- Y5Si3C (P6_3/mcm, no. 193): r²SCAN energy above hull 48 meV/atom, cohesive energy 5.41 eV/atom, states at Fermi level 0.70 per eV per atom, unenhanced Sommerfeld coefficient 14.94 mJ/(mol K²), density 4.49 g/cm³
- Ga2CoSc (Cmcm, no. 63): r²SCAN energy above hull 25 meV/atom, cohesive energy 4.11 eV/atom, states at Fermi level 0.72 per eV per atom, unenhanced Sommerfeld coefficient 6.76 mJ/(mol K²), density 6.62 g/cm³
- LaNi2Cu (R-3m): r²SCAN energy above hull 14 meV/atom, cohesive energy 4.51 eV/atom, states at Fermi level 0.62 per eV per atom, unenhanced Sommerfeld coefficient 5.88 mJ/(mol K²), density 8.55 g/cm³
- LaNi2Bi2 (P4/nmm): r²SCAN energy above hull 92 meV/atom, cohesive energy 3.99 eV/atom, states at Fermi level 0.46 per eV per atom, unenhanced Sommerfeld coefficient 5.45 mJ/(mol K²), density 10.17 g/cm³, formation energy with spin-orbit coupling -0.388 eV/atom
- Co12Dy2P7 (P-6, no. 174): r²SCAN energy above hull 0.0 meV/atom, states at Fermi level 0.32 per eV per atom, unenhanced Sommerfeld coefficient 15.8 mJ/(mol K²), density 8.34 g/cm³, net moment without 4f moments 9.13 μB per formula unit
- RuMnGe (P-62m, no. 189): r²SCAN energy above hull 0.0 meV/atom, cohesive energy 4.79 eV/atom, states at Fermi level 0.32 per eV per atom, unenhanced Sommerfeld coefficient 2.31 mJ/(mol K²), density 8.80 g/cm³
- NiW3P4 (Pm, no. 6): r²SCAN energy above hull 103 meV/atom, cohesive energy 5.63 eV/atom, states at Fermi level 0.59 per eV per atom, unenhanced Sommerfeld coefficient 11.12 mJ/(mol K²), density 10.83 g/cm³, formation energy with spin-orbit coupling -0.347 eV/atom
- Y2MgC (P63/mmc): r²SCAN energy above hull 27 meV/atom, cohesive energy 4.69 eV/atom, states at Fermi level 0.43 per eV per atom, unenhanced Sommerfeld coefficient 4.04 mJ/(mol K²), density 3.71 g/cm³